Mg₂SeS in P4̄m2, temperature: 300
functional: Boltzmann equation in PBEsol
PBEsol-BTE ⟨κ_lat⟩ at 300 K: 14.96 W/mK
smallest eigenvalue of κ_lat (PBEsol, phonon BTE, T = 300 K): 12.68 W/mK
ratio of highest to lowest directional lattice thermal conductivity at 300 K from the Boltzmann transport equation with PBEsol: 1.27
mean relative phonon linewidth at 300 K (BTE, PBEsol): 0.90 %
coherence fraction κC/κL at 300 K (PBEsol, BTE): 0.52 %

half-Heusler TiPtGe, temperature: 300
functional: Boltzmann equation in PBEsol
PBEsol-BTE ⟨κ_lat⟩ at 300 K: 27.53 W/mK
smallest eigenvalue of κ_lat (PBEsol, phonon BTE, T = 300 K): 27.53 W/mK
ratio of highest to lowest directional lattice thermal conductivity at 300 K from the Boltzmann transport equation with PBEsol: 1.00
mean relative phonon linewidth at 300 K (BTE, PBEsol): 0.42 %
coherence fraction κC/κL at 300 K (PBEsol, BTE): 0.90 %